Calculated properties

Crystal & Space group & Case & experimental value & Theory & Remark & Result \\
\hline
Sr6Co5O15 & C2 & (001) surface, ending in 2 O over Sr and, on the other side, ending in O over SrCo & - & r2SCAN+U & - & mean surface energy 1.03 J/m²; empty surface states below conduction bottom 0.38 eV; mean tensile surface stress averaged over directions 0.9 N/m \\
tetragonal InIr$_{2}$Y$_{3}$ & #123 & - & - & r2SCAN & - & field gradient Vzz (In) -10.3 ×10²¹ V/m²; field gradient's asymmetry (In) 0.00; quadrupole coupling size (In) 193 MHz; highest NQR line (In) 32.1 MHz \\
monoclinic Sc$_{2}$SrTe$_{4}$ & #10 & - & - & r2SCAN & - & electron effective mass 0.46 m_e \\
monoclinic C$_{6}$H$_{16}$Ag$_{2}$Cl$_{4}$N$_{2}$ & #14 & - & - & r2SCAN+rVV10 & - & field gradient Vzz (Ag) 3.59 ×10²¹ V/m²; field gradient's asymmetry (Ag) 0.74; field gradient Vzz (N) -1.84 ×10²¹ V/m²; field gradient's asymmetry (N) 0.91; quadrupole coupling size (N) 0.910 MHz; highest NQR line (N) 0.888 MHz \\
4H-SiC & - & pair made of a missing silicon atom and a titanium substitutional on silicon (VSi–TiSi) & - & HSE06 & Ti_Si–v_Si(-4) may not be converged; Ti_Si–v_Si can rearrange into a lower defect; v_Si can rearrange into a lower defect & binding energy (positive if they attract) (Ti_Si(-1) + v_Si(-3) → Ti_Si–v_Si(-4)) 0.53 eV \\
monoclinic Co$_{2}$MnHf$_{8}$ & #12 & - & - & r2SCAN & - & permittivity at 633 nm (ε1) 8.1; permittivity at 633 nm (ε2) 27 \\
rhombohedral AlFe$_{2}$Y & #166 & - & - & r2SCAN & - & shear modulus 51 GPa; Young's modulus 130 GPa \\
TiSi2C3 & P3m1 & on the lattice of TaSi2C3 & - & GW (G0W0@HSE06) & - & computed smallest direct gap 2.008 eV \\
orthorhombic Au$_{2}$Mg$_{3}$Sc & #26 & - & - & r2SCAN & - & interband ε2 (0.5 eV) 112; interband ε2 (0.75 eV) 57; interband ε2 (1 eV) 42; interband ε2 (1.25 eV) 32; interband ε2 (1.5 eV) 28; interband ε2 (2 eV) 18 \\
orthorhombic In$_{5}$CuNi$_{2}$ & #44 & at 4 GPa & - & r2SCAN & - & density of states within about 0.2 eV of the Fermi level 0.410 states/eV per atom \\
monoclinic InMnCdBr$_{5}$ & #15 & - & - & r2SCAN+U+rVV10 & - & mean spins with what they induce (Mn) 5 μB \\
orthorhombic Mn$_{2}$O$_{3}$ & #62 & - & Mn2O3 (cubic, Ia-3): density 4.81 g/cm³; Mn2O3 (phase not stated): cohesive energy 4.71 eV per atom (heats of formation) & r2SCAN & - & density 5.55 g/cm³; cohesive energy 4.99 eV/atom \\
orthorhombic RhLa$_{2}$N$_{3}$ & #71 & - & - & r2SCAN & - & volume 15 Å³/atom \\
Immm Nb3B4(001) on Fm-3m Al(100) & - & - & - & r2SCAN+rVV10 & - & work of separation 3.43 J/m²; shortest distance across 2.65 Å; contact potential -0.0603 eV \\
CaFeSn3 & I4mm & - & - & r2SCAN & - & states at Fermi level with spin-orbit coupling 0.51 per eV per atom \\
VO(PO4) & P4/n & interstitial Li, in the growth that favours it most & - & r2SCAN+rVV10 with HSE06 band edges & - & formation energy with Fermi level in mid gap -0.22 eV \\